Al5In3P4As4 [P1] by r2SCAN => unit cell volume 375.9 Å³, number of formula units Z 1, volume per atom 23.49 Å³
3R-MoS₂ by MACE-MPA-0+D3(BJ) (machine-learned potential) => unit cell volume (hexagonal axes) 157.6 Å³, number of formula units Z 3, volume per atom 17.51 Å³
CdF₆Sn [#148] by PET-MAD-S 1.6 (machine-learned potential) (remark: doubtful: it relaxed to a cell whose proportions differ from the given one's by over 8%) => unit cell volume (hexagonal axes) 358.1 Å³, number of formula units Z 3
SeZr₂ [#129] by r2SCAN => unit cell volume (Z = 2) 129.5 Å³